DFT results

crystal & symmetry & method & result \\
\hline
hexagonal AlNi3Sc2 & No. 194 & r2SCAN meta-GGA & states at the Fermi level per eV per atom of its element (Sc 3d) 0.66; states at the Fermi level per eV per atom of its element (Ni 3d) 0.45; states at the Fermi level per eV per atom of its element (Al 3p) 0.66 \\
rhombohedral Ca3Cu8Pd & No. 160 & r2SCAN meta-GGA & states at the Fermi level per eV per atom of its element (Ca 3d) 0.39; states at the Fermi level per eV per atom of its element (Pd 4d) 0.12; states at the Fermi level per eV per atom of its element (Cu 3d) 0.10 \\
hexagonal Ce2Co12P7 & No. 174 & r2SCAN meta-GGA & states at the Fermi level per eV per atom of its element (Ce 5d) 0.31; states at the Fermi level per eV per atom of its element (Ce 4f) 0.55; states at the Fermi level per eV per atom of its element (Co 3d) 0.46; states at the Fermi level per eV per atom of its element (P 3p) 0.19 \\
tetragonal Rh2Sb2Y & No. 129 & r2SCAN meta-GGA & states at the Fermi level per eV per atom of its element (Y 4d) 0.58; states at the Fermi level per eV per atom of its element (Rh 4d) 0.52; states at the Fermi level per eV per atom of its element (Sb 5s) 0.050; states at the Fermi level per eV per atom of its element (Sb 5p) 0.28 \\
tetragonal OsSi3Sm & No. 107 & r2SCAN meta-GGA & states at the Fermi level per eV per atom of its element (Sm 5d) 0.28; states at the Fermi level per eV per atom of its element (Os 5d) 0.49; states at the Fermi level per eV per atom of its element (Si 3p) 0.20 \\
tetragonal Al3Ga4Sr & No. 123 & r2SCAN meta-GGA & states at the Fermi level per eV per atom of its element (Sr 4d) 0.17; states at the Fermi level per eV per atom of its element (Ga 4s) 0.072; states at the Fermi level per eV per atom of its element (Ga 4p) 0.23; states at the Fermi level per eV per atom of its element (Al 3p) 0.19 \\
rhombohedral F12NiRb2Rh3 & No. 166 & r2SCAN+U & states at the Fermi level per eV per atom of its element (Ni 3d) 0.011; states at the Fermi level per eV per atom of its element (Rh 4d) 1.17; states at the Fermi level per eV per atom of its element (F 2p) 0.086 \\
tetragonal Ge2LaTaTi & No. 119 & r2SCAN meta-GGA & states at the Fermi level per eV per atom of its element (La 5d) 0.43; states at the Fermi level per eV per atom of its element (La 4f) 0.075; states at the Fermi level per eV per atom of its element (Ti 3d) 1.17; states at the Fermi level per eV per atom of its element (Ta 5d) 1.09; states at the Fermi level per eV per atom of its element (Ge 4s) 0.007; states at the Fermi level per eV per atom of its element (Ge 4p) 0.13 \\
orthorhombic MgScZn3 & No. 63 & r2SCAN meta-GGA & states at the Fermi level per eV per atom of its element (Sc 3d) 1.18; states at the Fermi level per eV per atom of its element (Zn 3d) 0.011 \\
orthorhombic FeGe2IrMg2 & No. 72 & r2SCAN meta-GGA & states at the Fermi level per eV per atom of its element (Fe 3d) 0.34; states at the Fermi level per eV per atom of its element (Ir 5d) 0.28; states at the Fermi level per eV per atom of its element (Ge 4s) 0.016; states at the Fermi level per eV per atom of its element (Ge 4p) 0.19 \\
monoclinic Pd5Te2 & No. 12 & r2SCAN meta-GGA & states at the Fermi level per eV per atom of its element (Pd 4d) 0.39; states at the Fermi level per eV per atom of its element (Te 5s) 0.12; states at the Fermi level per eV per atom of its element (Te 5p) 0.54 \\
orthorhombic AsLa2Ni & No. 63 & r2SCAN+rVV10 & states at the Fermi level per eV per atom of its element (La 5d) 0.69; states at the Fermi level per eV per atom of its element (La 4f) 0.055; states at the Fermi level per eV per atom of its element (Ni 3d) 0.52; states at the Fermi level per eV per atom of its element (As 4s) 0.006; states at the Fermi level per eV per atom of its element (As 4p) 0.054 \\